Simulation summary

According to r²SCAN, cubic TiMnFe4 (F-43m) has a cell volume V (Z = 4) of 308.9 Å³. According to r2SCAN+rVV10, Fr2Sr2BiSb (P4mm) has a volume of the unit cell (Z = 1) of 293.9 Å³.